{"formula": "(10-10)-oriented 2H-CuCrO2 surface", "case": "outermost layer CuO2, subsurface 2 Cr, from the bulk band edges", "xc": "HSE", "surface electron affinity [eV]": 2.54}
{"formula": "(11-20)-oriented Cu1 Er3 S7 Sn1 surface", "sg": "P63", "case": "outermost layer a half layer of Cu2Sn2S2, subsurface ErS2, from the bulk band edges", "xc": "HSE", "remark": "4f levels left out", "surface electron affinity [eV]": 4.00}
{"formula": "La4O4Se2S", "sg": "Amm2", "case": "(010) surface, ending in 2 Se (out of La4O4Se2S) over La4O4Se2 (out of La4O4Se2S) and La4O4Se2S, from the bulk band edges", "xc": "HSE", "surface electron affinity [eV]": 3.56}
{"formula": "Ti3NiS6", "sg": "R-3", "case": "(11-20) surface, 5.8 Å film", "xc": "vdW-DF2", "surface electron affinity [eV]": 5.42}
{"formula": "(111)-oriented Ag1 Bi1 Fe2 O8 surface", "sg": "P1", "case": "outermost layer a half layer of O, subsurface O, from the bulk band edges", "xc": "HSE", "surface electron affinity [eV]": 5.75}
{"formula": "(0001)-oriented Cl18 K2 Nb6 Sr1 surface", "sg": "R-3", "case": "outermost layer a half layer of Sr, subsurface KCl3, from the bulk band edges", "xc": "HSE", "surface electron affinity [eV]": 3.68}
{"formula": "(10-1)-oriented C16H10N4O8Zn2 surface", "sg": "P21/c", "case": "outermost layer 2 O (out of H2O4), subsurface a half layer of C, H2O2 (out of H2O4) and CN, from the bulk band edges", "xc": "r2SCAN+rVV10", "surface electron affinity [eV]": 3.98}
{"formula": "(111)-oriented Cd1 Cu2 Se2 Si1 Te2 surface", "sg": "Fmm2", "case": "outermost layer a half layer of Cd, subsurface Te, from the bulk band edges", "xc": "r2SCAN+rVV10", "surface electron affinity [eV]": 3.87}
{"formula": "Mg3ZnO4", "sg": "P-43m", "case": "(210) surface, ending in Zn (out of MgZn) over half a plane of O, half a plane of Mg and 2 O, from the bulk band edges", "xc": "HSE", "surface electron affinity [eV]": 2.06}
{"formula": "(11-20)-oriented Cd1 In1 P1 S1 surface", "sg": "R3m", "case": "4.1 Å film", "xc": "HSE03", "surface electron affinity [eV]": 3.43}
{"formula": "(110)-oriented Ba1 La2 O5 Pt1 surface", "sg": "P4/mbm", "case": "outermost layer La, subsurface a half layer of Ba2O2 and 2 O, from the bulk band edges", "xc": "HSE", "remark": "The ionisation energy lies outside the usual range, so it may be wrong", "surface electron affinity [eV]": -1.50}
{"formula": "(001)-oriented Au1 I1 surface", "sg": "P42/ncm", "case": "outermost layer I, subsurface 2 Au, from the bulk band edges", "xc": "r2SCAN+rVV10", "surface electron affinity [eV]": 3.39}